Formula & Symmetry & Theory & Remark & Result \\
\hline
CaZnSn2 & P4/mmm & r2SCAN & - & E above hull 161 meV per atom; E$_{coh}$ per atom 2.80 eV per atom; electronic density of states at the Fermi level N(E$_{F}$) 0.39 per eV per atom; unrenormalized Sommerfeld coefficient γ$_{0}$ 3.64 mJ/(mol K²); ρ 5.97 g/cm^3; formation energy with SOC -0.281 eV per atom \\
PdInTe$_{4}$ (palladium indium telluride) & C2/m, #12 & r²SCAN+rVV10 & - & E above hull 76 meV per atom; E$_{coh}$ per atom 3.13 eV per atom; electronic density of states at the Fermi level N(E$_{F}$) 0.46 per eV per atom; unrenormalized Sommerfeld coefficient γ$_{0}$ 6.48 mJ/(mol K²); ρ 7.41 g/cm^3; formation energy with SOC -0.279 eV per atom \\
Pd$_{4}$Ag$_{3}$Sb (palladium silver antimonide) & I4/mmm, #139 & r2SCAN & - & E above hull 35 meV per atom; E$_{coh}$ per atom 3.66 eV per atom; electronic density of states at the Fermi level N(E$_{F}$) 0.31 per eV per atom; unrenormalized Sommerfeld coefficient γ$_{0}$ 5.84 mJ/(mol K²); ρ 10.97 g/cm^3; formation energy with SOC -0.212 eV per atom \\
V$_{10}$Ge$_{3}$Si$_{3}$ & Fmm2, #42 & r2SCAN & - & E above hull 37 meV per atom; E$_{coh}$ per atom 5.02 eV per atom; electronic density of states at the Fermi level N(E$_{F}$) 0.39 per eV per atom; unrenormalized Sommerfeld coefficient γ$_{0}$ 14.7 mJ/(mol K²); ρ 6.31 g/cm^3 \\
TbRe2 & P63/mmc & r2SCAN & 4f levels left out & E above hull 0.0 meV per atom; electronic density of states at the Fermi level N(E$_{F}$) 0.73 per eV per atom; unrenormalized Sommerfeld coefficient γ$_{0}$ 5.19 mJ/(mol K²); ρ 15.81 g/cm^3; formation energy with SOC -0.243 eV per atom \\
Sr-Zn-In compound Sr$_{2}$Zn$_{3}$In & Fmmm, #69 & r2SCAN & - & E above hull 30 meV per atom; E$_{coh}$ per atom 2.06 eV per atom; electronic density of states at the Fermi level N(E$_{F}$) 0.68 per eV per atom; unrenormalized Sommerfeld coefficient γ$_{0}$ 9.60 mJ/(mol K²); ρ 5.06 g/cm^3 \\
Y-Ni-Sn compound YNi$_{4}$Sn & F-43m, #216 & r2SCAN & - & E above hull 49 meV per atom; E$_{coh}$ per atom 4.66 eV per atom; electronic density of states at the Fermi level N(E$_{F}$) 0.82 per eV per atom; unrenormalized Sommerfeld coefficient γ$_{0}$ 11.52 mJ/(mol K²); ρ 8.58 g/cm^3; formation energy with SOC -0.327 eV per atom \\
Ti-V-Zn compound TiVZn$_{2}$ & P4/mmm, #123 & r2SCAN & - & E above hull 60 meV per atom; E$_{coh}$ per atom 3.23 eV per atom; electronic density of states at the Fermi level N(E$_{F}$) 0.62 per eV per atom; unrenormalized Sommerfeld coefficient γ$_{0}$ 5.88 mJ/(mol K²); ρ 6.55 g/cm^3 \\
Mg-Bi compound Mg$_{5}$Bi & Cmmm, #65 & r2SCAN & - & E above hull 74 meV per atom; E$_{coh}$ per atom 1.87 eV per atom; electronic density of states at the Fermi level N(E$_{F}$) 0.39 per eV per atom; unrenormalized Sommerfeld coefficient γ$_{0}$ 5.52 mJ/(mol K²); ρ 3.87 g/cm^3; formation energy with SOC -0.045 eV per atom \\
Zr-Ti-Ir compound Zr$_{2}$Ti$_{3}$Ir & R-3m, #166 & r2SCAN & - & E above hull 0.0 meV per atom; E$_{coh}$ per atom 5.90 eV per atom; electronic density of states at the Fermi level N(E$_{F}$) 1.07 per eV per atom; unrenormalized Sommerfeld coefficient γ$_{0}$ 15.06 mJ/(mol K²); ρ 7.83 g/cm^3; formation energy with SOC -0.479 eV per atom \\
Sc$_{5}$Sn$_{3}$As (scandium tin arsenide) & P6$_{3}$/mcm, #193 & r2SCAN & - & E above hull 0.0 meV per atom; E$_{coh}$ per atom 4.57 eV per atom; electronic density of states at the Fermi level N(E$_{F}$) 0.33 per eV per atom; unrenormalized Sommerfeld coefficient γ$_{0}$ 7.02 mJ/(mol K²); ρ 5.43 g/cm^3; formation energy with SOC -0.931 eV per atom \\
Mn-Ag compound MnAg$_{7}$ & Fm-3m, #225 & r2SCAN & - & E above hull 42 meV per atom; E$_{coh}$ per atom 2.88 eV per atom; electronic density of states at the Fermi level N(E$_{F}$) 0.33 per eV per atom; unrenormalized Sommerfeld coefficient γ$_{0}$ 6.32 mJ/(mol K²); ρ 9.79 g/cm^3 \\
Sc-Mg-Zn compound ScMgZn$_{10}$ & Pmmm, #47 & r2SCAN & - & E above hull 49 meV per atom; E$_{coh}$ per atom 1.86 eV per atom; electronic density of states at the Fermi level N(E$_{F}$) 0.28 per eV per atom; unrenormalized Sommerfeld coefficient γ$_{0}$ 8.0 mJ/(mol K²); ρ 6.36 g/cm^3 \\
Sr$_{3}$GaO (strontium gallium oxide) & Pm-3m, #221 & r²SCAN+rVV10 & - & E above hull 21 meV per atom; E$_{coh}$ per atom 3.75 eV per atom; electronic density of states at the Fermi level N(E$_{F}$) 0.43 per eV per atom; unrenormalized Sommerfeld coefficient γ$_{0}$ 5.05 mJ/(mol K²); ρ 4.37 g/cm^3 \\
La$_{2}$RhPd$_{3}$Si$_{4}$ (lanthanum rhodium palladium silicide) & P-4m2, #115 & r2SCAN & - & E above hull 39 meV per atom; E$_{coh}$ per atom 5.39 eV per atom; electronic density of states at the Fermi level N(E$_{F}$) 0.52 per eV per atom; unrenormalized Sommerfeld coefficient γ$_{0}$ 12.2 mJ/(mol K²); ρ 7.44 g/cm^3 \\
SrPdSi3 & I4mm & r2SCAN & - & E above hull 8 meV per atom; E$_{coh}$ per atom 4.51 eV per atom; electronic density of states at the Fermi level N(E$_{F}$) 0.31 per eV per atom; unrenormalized Sommerfeld coefficient γ$_{0}$ 3.70 mJ/(mol K²); ρ 4.97 g/cm^3 \\
Sr-Ni-Cu compound Sr$_{2}$Ni$_{5}$Cu$_{5}$ & Pmmm, #47 & r2SCAN & - & E above hull 13 meV per atom; E$_{coh}$ per atom 3.89 eV per atom; electronic density of states at the Fermi level N(E$_{F}$) 0.47 per eV per atom; unrenormalized Sommerfeld coefficient γ$_{0}$ 13.3 mJ/(mol K²); ρ 7.41 g/cm^3 \\
FeZnSb$_{2}$ (iron zinc antimonide) & P-3m1, #164 & r2SCAN & - & E above hull 150 meV per atom; E$_{coh}$ per atom 2.73 eV per atom; electronic density of states at the Fermi level N(E$_{F}$) 0.56 per eV per atom; unrenormalized Sommerfeld coefficient γ$_{0}$ 5.24 mJ/(mol K²); ρ 7.33 g/cm^3; formation energy with SOC 0.079 eV per atom \\
K$_{2}$Cu$_{3}$InF$_{12}$ (potassium copper indium fluoride) & C2/m, #12 & r2SCAN & - & E above hull 35 meV per atom; E$_{coh}$ per atom 3.78 eV per atom; electronic density of states at the Fermi level N(E$_{F}$) 0.06 per eV per atom; unrenormalized Sommerfeld coefficient γ$_{0}$ 2.3 mJ/(mol K²); ρ 3.79 g/cm^3 \\
Fe-Ir-Ga-Al compound Fe$_{2}$Ir$_{4}$GaAl & P4/mmm, #123 & r2SCAN & - & E above hull 10 meV per atom; E$_{coh}$ per atom 6.01 eV per atom; electronic density of states at the Fermi level N(E$_{F}$) 0.52 per eV per atom; unrenormalized Sommerfeld coefficient γ$_{0}$ 9.76 mJ/(mol K²); ρ 14.91 g/cm^3; formation energy with SOC -0.461 eV per atom \\
Cs$_{2}$HgGaI$_{3}$ (cesium mercury gallium iodide) & Immm, #71 & r²SCAN+rVV10 & - & E above hull 73 meV per atom; E$_{coh}$ per atom 2.48 eV per atom; electronic density of states at the Fermi level N(E$_{F}$) 0.016 per eV per atom; unrenormalized Sommerfeld coefficient γ$_{0}$ 0.28 mJ/(mol K²); ρ 4.96 g/cm^3; formation energy with SOC -1.087 eV per atom \\
Ti-Ga-Sn compound Ti$_{6}$GaSn & Amm2, #38 & r2SCAN & - & E above hull 21 meV per atom; E$_{coh}$ per atom 4.60 eV per atom; electronic density of states at the Fermi level N(E$_{F}$) 0.88 per eV per atom; unrenormalized Sommerfeld coefficient γ$_{0}$ 16.48 mJ/(mol K²); ρ 5.72 g/cm^3; formation energy with SOC -0.324 eV per atom \\
Ca$_{4}$Pu$_{3}$TiN$_{8}$ (calcium plutonium titanium nitride) & R-3m, #166 & r2SCAN & - & E above hull 49 meV per atom; E$_{coh}$ per atom 5.26 eV per atom; electronic density of states at the Fermi level N(E$_{F}$) 0.08 per eV per atom; unrenormalized Sommerfeld coefficient γ$_{0}$ 3.2 mJ/(mol K²); ρ 7.71 g/cm^3; formation energy with SOC -1.470 eV per atom \\
Y$_{5}$CuS$_{4}$ (yttrium copper sulfide) & C2/m, #12 & r2SCAN & - & E above hull 18 meV per atom; E$_{coh}$ per atom 5.49 eV per atom; electronic density of states at the Fermi level N(E$_{F}$) 0.43 per eV per atom; unrenormalized Sommerfeld coefficient γ$_{0}$ 10.0 mJ/(mol K²); ρ 4.89 g/cm^3 \\